DFT results

| formula | space group | theory | remark | result |
|---|---|---|---|---|
| C16H12CoN2O6 | P21/c | r2SCAN+rVV10 | - | cell volume V (74 atoms) 723.0 Å³ |
| C9H4BrN3S2 | P21/c | r2SCAN+D3(BJ) | - | unit cell volume (76 atoms) 984.4 Å³ |
| CH3EuO7S | P41 | r2SCAN+rVV10 | - | unit cell volume 547.0 Å³; number of atoms in the cell 52 |
| CdNiO3 (cadmium nickel oxide) | R-3 | r2SCAN | - | conventional cell volume (hexagonal axes) 325.8 Å³; number of formula units Z 6 |
| Zr3RhAu2Al3 | P-62m | r2SCAN | - | volume of the unit cell 162.7 Å³; number of formula units Z 1; volume per atom 18.08 Å³ |
| TiN2O6F2 | P-3 | rVV10 | - | unit-cell volume (Z = 1) 122.9 Å³ |
| Ba-Pt-Zn compound Ba2PtZn | Amm2 | r2SCAN | - | cell volume 263.9 Å³; number of formula units Z 2 |
| Ba-Sr-Cu compound BaSr2Cu4 | Immm | r2SCAN | - | unit cell volume 373.4 Å³; number of atoms in the cell 14 |
| Ge2 Li1 Mo1 O6 | C2/c | r2SCAN+U | - | unit cell volume 462.4 Å³; number of formula units Z 4; volume per atom 11.56 Å³ |
| Rb3MoCl6 (rubidium molybdenum chloride) | P-31c | r2SCAN+U+rVV10 | - | cell volume (Z = 2) 702.6 Å³; volume per atom 35.13 Å³ |
| Cd3 S2 Se1 | R3m | PBEsol | - | unit cell volume (hexagonal axes) 464.5 Å³; number of atoms in the cell 18 |
| TaNbN | P4/nmm | r2SCAN | - | cell volume V 78.52 Å³; number of atoms in the cell 6 |
| Fe-Co-Mn compound FeCoMn4 | P21/m | r2SCAN | doubtful | unit cell volume 158.0 Å³; number of atoms in the cell 12 |
| Ag-Au compound Ag5Au | Pmmm | HSE06 | - | volume of the unit cell (Z = 1) 105.9 Å³; volume per atom 17.65 Å³ |
| Ag1 As1 Ca1 O4 | I-4 | PBEsol | - | volume of the unit cell (Z = 2) 240.8 Å³ |
| FeB-type ZrGe | - | r2SCAN | - | cell volume V 150.5 Å³; number of formula units Z 4 |
| defect chalcopyrite CdIn2Te4 | I-4 | HSEsol | - | cell volume (Z = 2) 484.5 Å³ |
| SrAs3 (strontium arsenide) | C2/m | HSE06 | - | unit cell volume 413.4 Å³; number of atoms in the cell 16 |
| sinoite (Si2ON2) | - | revPBE | - | volume of the conventional unit cell (Z = 4) 246.8 Å³ |
| SrMg2As2 (strontium magnesium arsenide) | P-3m1 | HSE06 | - | volume of the unit cell (Z = 1) 125.2 Å³ |
| ordered YSb0.5As0.5 | R-3m | r2SCAN+rVV10 | - | unit-cell volume (hexagonal axes) 322.7 Å³; number of atoms in the cell 12 |
| CdSnO3 | C2/m | MACE-MPA-0 (machine-learned potential) | - | unit cell volume (20 atoms) 289.7 Å³; volume per atom 14.48 Å³ |
| Th2AlH4 (thorium aluminum hydride) | I4/m | r2SCAN | - | unit cell volume (28 atoms) 379.7 Å³; volume per atom 13.56 Å³ |
| Gd2N (gadolinium nitride) | R-3m | PBEsol | - | cell volume (hexagonal axes, Z = 3) 189.4 Å³ |
| Be2FeRuSi2 (beryllium iron ruthenium silicide) | Amm2 | PBEsol | doubtful: it relaxed to a cell whose proportions differ from the given one's by over 8% | cell volume (Z = 2) 124.3 Å³; volume per atom 10.36 Å³ |
| Na4CuI5 (sodium copper iodide) | Immm | PBEsol | - | unit-cell volume 603.2 Å³; number of formula units Z 2 |
| Ta | Fd-3m | rMS-RPBEl | - | unit cell volume 441.8 Å³; number of atoms in the cell 24 |
| MnZnCr3AlSe8 | R3m | PBEsol | - | unit cell volume (hexagonal axes, Z = 3) 864.1 Å³; volume per atom 20.57 Å³ |
| Rh-Sn-Pb compound Rh10SnPb | C2/m | mBEEF | - | unit cell volume 350.5 Å³; number of formula units Z 2 |
| 15R-ZnS | - | r2SCAN | - | volume of the conventional unit cell (hexagonal axes) 586.4 Å³; number of formula units Z 15 |
| HgZnI4 (mercury zinc iodide) | I-4 | vdW-DF-cx | - | unit cell volume 453.4 Å³; number of formula units Z 2 |
| Zr-Fe-Rh compound Zr5Fe4Rh | P4/mmm | r2SCAN | - | cell volume V (Z = 1) 168.5 Å³ |